| Crystal | Symmetry | System | Theory | Remark | Substitution energy [eV] |
|---|---|---|---|---|---|
| UCuAs$_{2}$ | No. 129 | $\mathrm{Ag_{Cu}}$ center, site fraction 1/8 | DFT-PBEsol | - | 0.54 |
| 8H-ZnS | No. 186 | $\mathrm{I_{S}}$ center (site 1 of 4), site fraction 1/32 | SevenNet-l3i5 (machine-learned potential) | - | 0.97 |
| HfZrIr6 | P4/mmm | W substituting for Zr, 1 in 4 | DFT-HSE06 | doubtful: it includes the strain energy of another functional's geometry | 1.25 |
| YB$_{6}$ | No. 221 | $\mathrm{Mg_{Y}}$ center, site fraction 1/8 | optB86b-vdW | doubtful: it includes the strain energy of another functional's geometry | 2.92 |
| Y$_{4}$PtIn$_{3}$ | No. 123 | $\mathrm{Au_{Pt}}$ center, site fraction 1/4 | DFT-PBEsol | doubtful | 0.56 |
| Au$_{2}$Ag$_{7}$Sn$_{3}$ | No. 38 | $\mathrm{Ga_{Sn}}$ center (next to 6 Ag and 6 Sn), site fraction 1/9 | DFT-PBEsol | doubtful | -0.37 |
| BaIn$_{2}$Ir$_{4}$Sn$_{4}$ | No. 121 | $\mathrm{As_{Sn}}$ center, site fraction 1/12 | DFT-r2SCAN | - | -0.06 |
| B2 IrAl | Pm-3m | Pd substituting for Ir, 1 in 16 | PET-OMat-S (machine-learned potential) | - | 0.59 |
| Tl$_{2}$InBiBr$_{6}$ | No. 146 | $\mathrm{I_{Br}}$ center (site 2 of 2), site fraction 1/18 | DFT-HSE06 | doubtful: it includes the strain energy of another functional's geometry | 0.41 |
| Gd2Ti2O7 | Fd-3m | N substituting for O (next to 4 Gd), 1 in 28 | DFT-r2SCAN | doubtful | 6.08 |
| InGa$_{7}$Te$_{3}$Se$_{5}$ | No. 156 | $\mathrm{Sn_{Ga}}$ center (site 3 of 7), site fraction 1/21 | rVV10 | - | 1.02 |
| beta-As$_{2}$Te$_{3}$ | No. 166 | $\mathrm{Cd_{As}}$ center, site fraction 1/14 | r²SCAN+D3(BJ) | - | -0.69 |
| Ni$_{5}$GeSi | No. 123 | $\mathrm{Sn_{Ge}}$ center, site fraction 1/4 | DFT-r2SCAN | - | 0.47 |
| 4H-SiC | P63mc | Na substituting for Si (site 2 of 2), 1 in 16 | DFT-r2SCAN | - | 6.79 |
| HfW$_{2}$ | No. 194 | $\mathrm{Mn_{W}}$ center (6-fold site), site fraction 1/24 | PET-OMat-S (machine-learned potential) | - | -0.09 |
| delta-Pd$_{2}$Al$_{3}$ | No. 164 | $\mathrm{W_{Pd}}$ center, site fraction 1/18 | DFT-r2SCAN | - | 3.71 |
| Heusler MnCo2Si | Fm-3m | Ga substituting for Si, 1 in 8 | DFT-PBEsol | - | 0.76 |
| 1T-TiSe2 | P-3m1 | Cd substituting for Ti, 1 in 9 | HSE06+D3(BJ) | - | 4.35 |
| Y$_{2}$Sc$_{3}$In$_{2}$N$_{7}$ | No. 160 | $\mathrm{As_{N}}$ center (site 3 of 7), site fraction 1/21 | DFT-HSE06 | doubtful: it includes the strain energy of another functional's geometry | 3.51 |
| AgCuGa$_{2}$Se$_{2}$Te$_{2}$ | No. 5 | $\mathrm{I_{Te}}$ center, site fraction 1/10 | r²SCAN+D3(BJ)-ATM | doubtful | 0.75 |
| MnCo2Sn | Fm-3m | Mg substituting for Sn, 1 in 8 | DFT-r2SCAN | - | 1.17 |
| Ti$_{3}$Pt$_{4}$Si$_{4}$ | No. 12 | $\mathrm{As_{Si}}$ center (next to 6 Pt and 3 Ti), site fraction 1/12 | optPBE-vdW | doubtful: it includes the strain energy of another functional's geometry | 1.33 |
| LaCuO3 | Imma | Zn substituting for Cu, 1 in 8 | DFT-HSE06 | doubtful: the cells may differ in a second way, such as a distortion that only some of them made, so their differences needn't come from the stated change | -2.68 |
| Ba$_{2}$Nb$_{5}$O$_{9}$ | No. 123 | $\mathrm{Cd_{Nb}}$ center (5-fold site), site fraction 1/10 | r²SCAN+SOC | - | 2.93 |
| B20 NiSi | P213 | W substituting for Si, 1 in 16 | DFT-PBEsol | - | 0.92 |
| 2H-Ge | - | $\mathrm{Ni_{Ge}}$ center, site fraction 1/48 | PET-OMat-S (machine-learned potential) | - | 1.21 |
| Cu3PSe4 | Pmn21 | C substituting for P, 1 in 4 | DFT-r2SCAN | - | 2.58 |
| Ba$_{2}$Ga$_{3}$Sn | No. 25 | $\mathrm{Zn_{Sn}}$ center, site fraction 1/4 | DFT-PBEsol | - | 1.00 |
| vysotskite (PdS) | P42/m | Zn substituting for Pd (site 3 of 3), 1 in 16 | GAM | doubtful: it includes the strain energy of another functional's geometry | -0.20 |
| beta′-Mg$_{9}$Si$_{5}$ | - | $\mathrm{Co_{Mg}}$ center (4-fold site), site fraction 1/18 | DFT-r2SCAN | - | 1.21 |
| MnFe$_{2}$Pt$_{2}$Ni | No. 10 | $\mathrm{Ag_{Pt}}$ center, site fraction 1/16 | SOGGA11 | doubtful: it includes the strain energy of another functional's geometry | 1.54 |
| 2H-TaSe2 | P63/mmc | Sn substituting for Se, 1 in 16 | r²SCAN+D3(BJ) | - | 2.43 |